DFT results

| Formula | Space group | System | Method | Remark | Result |
|---|---|---|---|---|---|
| rutile MoO2 | P42/mnm | (101) surface, 5.2 Å film | HSE | - | magnetic moment 0.00 μ_B/atom |
| triclinic magnesium zinc indium selenide (MgZn2In2Se6) | P1, No. 1 | (100)-plane biaxial strain: +2%, cell clamped out of plane | r²SCAN | without LO-TO splitting | top zone-centre optical mode 300 cm⁻¹ |
| cubic calcium tin oxide (Ca6SnO8) | Fm-3m, No. 225 | at T = 600 K | r²SCAN | - | median MFP of heat-carrying phonons 25 nm; median group velocity vg of the heat carriers 4.0 km/s; median lifetime of heat-carrying phonons 5.5 ps |
| orthorhombic C5H11NO | Fdd2, No. 43 | - | r2SCAN+rVV10 | - | oxygen electric field gradient (Vzz) 15.3 ×10²¹ V/m²; η of the EFG at O 0.94; magnitude of the O quadrupole coupling constant 9.50 MHz; highest NQR transition frequency for O 2.54 MHz; nitrogen electric field gradient (Vzz) -8.81 ×10²¹ V/m²; η of the EFG at N 0.31 |
| AuHf2(PO4)3 | C2 | (100) surface | r²SCAN | - | surface energy 0.72 J/m^2 |
| orthorhombic Ca2AuZn intermetallic | Amm2, No. 38 | - | r²SCAN | - | light transmittance τv of a 10 nm layer 51 %; hyperbolic bandwidth 0.00 eV; average interband contribution to Im(ε) in the 800–2500 nm range 32 |
| triclinic Se2F | P1, No. 1 | - | r2SCAN+rVV10 and r2SCAN | signs depend on the cell's orientation | piezoelectric constant e11 0.17 C m⁻²; piezoelectric constant e12 0.10 C m⁻²; piezoelectric constant e13 0.38 C m⁻²; piezoelectric constant e14 0.10 C m⁻²; piezoelectric constant e15 -0.12 C m⁻²; piezoelectric constant e16 0.04 C m⁻² |
| Ta2PdSe2S4 | C2/m | - | r2SCAN+rVV10 | - | tantalum electric field gradient (Vzz) -13.0 ×10²¹ V/m²; η of the EFG at Ta 0.98; magnitude of the Ta quadrupole coupling constant 999 MHz; highest NQR transition frequency for Ta 192 MHz; selenium electric field gradient (Vzz) 12.9 ×10²¹ V/m²; η of the EFG at Se 0.87 |
| tetragonal Zr5Ru4In intermetallic | P4/mmm, No. 123 | Mössbauer signal from 99Ru nuclei | r²SCAN | - | average Mössbauer isomer shift (IS) referenced to ruthenium metal -0.02 mm/s |
| orthorhombic Co2Ni3 intermetallic | Immm, No. 71 | - | PET-OMat-S (machine-learned potential) | - | formation energy per atom 0.00 eV/atom |
| hexagonal tungsten molybdenum selenide (W3MoSe8) | P-6m2, No. 187 | at T = 600 K | r2SCAN+rVV10 | - | 50% thermal conductivity accumulation frequency 70 cm⁻¹; 90% thermal conductivity accumulation frequency 114 cm⁻¹ |
| Fe2Si | P-3m1 | +2.25% shear strain between [0001] and [11-20] | PBEsol+DMFT | - | largest lasting magnetic moment of any d shell in the paramagnetic regime 2.295 Bohr magnetons; maximum instantaneous local moment of a d shell 2.569 Bohr magnetons |